Computed values

ordered In$_{0.4}$Ga$_{0.6}$ (space group No. 166) / r2SCAN meta-GGA / average atomic basin volume of indium from Bader analysis: 24.7 Å^3 / average atomic basin volume of gallium from Bader analysis: 19.8 Å^3
InP(110) with a PdIn overlayer / r2SCAN meta-GGA / γ$_{int}$: 0.80 J m⁻²
SmNi2B2 (space group C2/c) / r2SCAN meta-GGA / interband ε$_2$ at 0.5 eV: 58 / interband ε$_2$ at 0.75 eV: 37 / interband ε$_2$ at 1 eV: 32 / interband ε$_2$ at 1.25 eV: 24 / interband ε$_2$ at 1.5 eV: 22 / interband ε$_2$ at 2 eV: 16
Ga$_2$AsP(110) with a NiSi overlayer / r²SCAN with HSE06 band edges (remark: this method failed a lab check: a barrier's change between two contacts on one III–V crystal; this method failed a lab check: a barrier's change between two nitrides or other such compounds on Si or Ge) / Schottky barrier height for electrons: 1.01 eV / Schottky barrier height for holes: 0.80 eV
CsOsO3N (space group Pnma) / r2SCAN meta-GGA / average electron effective mass: 3.60 m_e
WMoTeSe$_2$S (space group No. 156) / r²SCAN+rVV10 / density of states at the Fermi level with spin-orbit coupling: 0.08 per eV per atom
AgCd$_2$WO$_6$ (space group No. 12) / r2SCAN meta-GGA / formation energy from the elements: -1.4 eV per atom
wurtzite aluminum nitride, Li$_{\mathrm{Al}}$–Sc$_{\mathrm{Al}}$ pair / HSE06 hybrid DFT (remark: shallow levels aren't counted) / highest stable charge state: 1 e / lowest stable charge state: -2 e